First-principles data

* Rb3TaSe2Po2 in Fmm2: MVS average electron effective mass 1.02 m0
* CdPo in F-43m, (110) surface, ending in CdPo over CdPo: r2SCAN+rVV10 surface energy γ 0.31 J m⁻²
* NdRhZn in Pnma: r2SCAN Nd 5d projected DOS at the Fermi level (states/eV per Nd atom) 0.63, Rh 4d projected DOS at the Fermi level (states/eV per Rh atom) 0.30, Zn 3d projected DOS at the Fermi level (states/eV per Zn atom) 0.008
* BaSrNb2O6 in Fm-3m: PBEsol wavenumber of the lowest-lying optical phonon at the Brillouin zone centre (negative if imaginary) 79.58 cm⁻¹
* Sr16AlGe7O32 in P1: r2SCANh formation energy -2.77 eV per atom
* AlCl2I in C2/m: MACE-MPA-0+D3(BJ) (machine-learned potential) wavenumber of the lowest-lying optical phonon at the Brillouin zone centre (negative if imaginary) 37.65 cm⁻¹
* inverse spinel zinc orthostannate in Imma, missing zinc atom, on the 4c site with fractional coordinates (0.25, 0.25, 0.25): r2SCAN with HSE06 band edges (remark: further charges may be stable) number of unpaired electrons in the 0 charge state 0.00, number of unpaired electrons in the -1 charge state 1, number of unpaired electrons in the -2 charge state 0.00
* C10H12Sb2O4 in P-1: HSE06+D3(BJ) (remark: doubtful) hole conductivity effective mass (directional harmonic mean) 3.712 m0
* ScTi3N4 in Pm-3m: PBEsol crystal density 5.24 g/cm^3, energy above the convex hull of competing phases 32 meV/atom, DOS at the Fermi level 0.38 per eV per atom
* Pd2MnGa in I4/mmm: r2SCAN avg. Bader vol. (Pd) 17.5 Å³, avg. Bader vol. (Mn) 10.8 Å³, avg. Bader vol. (Ga) 12.7 Å³
* RhPtIn2 in P4/mmm: r2SCAN calculated bandgap energy 0.00 eV
* GaAl2Sb3 in Cc, Sb on Al's site, site 4a at 0.0 0.42 1.0: r2SCAN+rVV10 with HSE06 band edges number of unpaired electrons in the +2 charge state 0.00, number of unpaired electrons in the +1 charge state 1, number of unpaired electrons in the 0 charge state 0.00, number of unpaired electrons in the -1 charge state 1, number of unpaired electrons in the -2 charge state 0.00
* InAlSe3 in P61: r2SCAN+rVV10 principal EFG component Vzz at the In site -4.99 ×10²¹ V/m², EFG asymmetry parameter η at the In site 0.83, magnitude of CQ(In) 93.1 MHz, highest zero-field quadrupole resonance frequency of the In nuclei 14.6 MHz, principal EFG component Vzz at the Al site -0.96 ×10²¹ V/m², EFG asymmetry parameter η at the Al site 0.96
* Zn3(AsO4)2 (zinc arsenate) in P21/c, electrons as charge carriers: r2SCAN + SOC Seebeck coefficient S at T = 600 K and doping concentration 1e+18 cm⁻³ -451 μV/K, Seebeck coefficient S at T = 600 K and doping concentration 1e+19 cm⁻³ -258 μV/K, Seebeck coefficient S at T = 600 K and doping concentration 1e+20 cm⁻³ -96 μV/K
* SrAl2As2O7 in R-3, (0001) slab: r2SCAN (remark: may be polar) surface energy γ 1.97 J m⁻²
* ScNbTcIn in I-4m2: r2SCAN formation energy 0.13 eV per atom
* Gd2BiI2 in P-3m1: HSE06 calculated bandgap energy 0.00 eV
* NaMg2GaTe4 in Pnma: r2SCAN+rVV10 crystal density 4.05 g/cm^3, energy above the convex hull of competing phases 45 meV/atom, atomisation energy per atom 3.05 eV per atom
* Y2RuIrGa in Imm2: r2SCAN Y 4d projected DOS at the Fermi level (states/eV per Y atom) 0.42, Ru 4d projected DOS at the Fermi level (states/eV per Ru atom) 0.67, Ir 5d projected DOS at the Fermi level (states/eV per Ir atom) 0.36, Ga 4s projected DOS at the Fermi level (states/eV per Ga atom) 0.039, Ga 4p projected DOS at the Fermi level (states/eV per Ga atom) 0.34
* Hg3ZrS2Cl6 in P21/c: HSE06 calculated min. direct gap 4.05 eV, calculated energy gap including spin-orbit interaction 3.90 eV, calculated direct gap Eg,dir with spin-orbit coupling included 4.03 eV
* Sc2Ge2O7 in C2/c: LDA average volume per atom 11.9 A^3/atom
* K2Ni3S4 in Fddd: r2SCAN + SOC (remark: The undoped crystal's own electrons and holes change the coefficient by 10 μV/K or more up to 10¹⁸ per cm³ at 600 K and up to 10¹⁹ at 900 K, and the second set's often at heavier doping and lower temperature too. Those values, of which some even have their sign reversed, hang on the gap, and on giving electrons and holes the same relaxation time. r2SCAN usually makes a gap too narrow. HSE06 gives these bands a gap of 2.20 eV) intrinsic carrier concentration at 600 K 6.9e+16 cm^-3, intrinsic carrier concentration at 900 K 3.1e+18 cm^-3
* chalcopyrite zinc tin phosphide in I-42d, (001) in-plane biaxial strain of +1%: r2SCAN median photon energy of the optical transitions 4.266 eV, strain energy Es 1.537 meV/atom, average in-plane stress (tensile positive) 1.119 GPa
* CoCuGa2 in P4/mmm: r2SCAN elastic constant C11 185 GPa, elastic constant C12 135 GPa, elastic constant C13 125 GPa, elastic constant C33 202 GPa, elastic constant C44 85.2 GPa, elastic constant C66 70.1 GPa